DFT results

Crystal  Symmetry  System  Method  Result
Zn6Se5O  Pm  at the lattice parameters of Zn6S5O  r2SCAN  mean NN distance 2.200 Å; average nearest-neighbor distance at the 4-coordinate Se site 2.342 Å
Ti8CoZn3  P4/mmm  applied [110]–[001] shear of +3%  r2SCAN  mean NN distance 2.667 Å; minimum distance from Zn to its nearest neighbors 2.710 Å; longest Zn–neighbour distance in the first coordination sphere 3.000 Å
PdNb2Se6  -  sheet, on the lattice of PdNb2S6  r2SCAN  mean NN distance 2.510 Å; vertical height h between the lowest and highest atoms 4.021 Å; average nearest-neighbor distance at the 3-coordinate Se site 2.579 Å
CsTl2InCl6  R3  at the lattice parameters of CsK2InCl6  HSE06  mean NN distance 2.741 Å; average nearest-neighbor distance at the 6-coordinate Tl site 3.236 Å
C7H6FN3O4S2  P1  +2.4% equibiaxial strain in (001), other strain components zero  HSE06+D3  mean NN distance 1.228 Å; minimum distance from N to its nearest neighbors 1.014 Å; longest N–neighbour distance in the first coordination sphere 1.295 Å
U2Rh2In  P4/mbm  (100) surface, 11.3 Å slab  PBEsol  mean NN distance 2.738 Å; separation of the film's two opposite outermost atomic planes 9.753 Å; shortest interatomic distance d_min 2.691 Å
Hf3NbC2N2  P-6m2  on the lattice of Hf3ZrC2N2  r2SCAN  mean NN distance 2.260 Å; average nearest-neighbor distance at the 6-coordinate Nb site 2.257 Å
Nb2Te3  C2/m  (100) surface, 18.6 Å slab  PBEsol  mean NN distance 2.764 Å; separation of the film's two opposite outermost atomic planes 16.46 Å; shortest interatomic distance d_min 2.688 Å